{"formula": "orthorhombic LiBaDyTe3", "sg": "#63", "xc": "HSE", "remark": "4f levels left out", "calculated least direct gap [eV]": 1.72, "calculated band gap with spin-orbit coupling [eV]": 1.25, "calculated least direct gap with spin-orbit coupling [eV]": 1.58}
{"formula": "BaLaCuS3", "sg": "Pnma", "xc": "HSE", "calculated least direct gap [eV]": 1.91, "calculated band gap with spin-orbit coupling [eV]": 1.89}
{"formula": "trigonal Fr3Hg2F9", "sg": "#164", "xc": "HSE", "calculated least direct gap [eV]": 0.47, "calculated band gap with spin-orbit coupling [eV]": 0.46}
{"formula": "BaAs2Te2Se6", "sg": "P-1", "xc": "HSE", "calculated least direct gap [eV]": 1.35, "calculated band gap with spin-orbit coupling [eV]": 1.07, "calculated least direct gap with spin-orbit coupling [eV]": 1.33}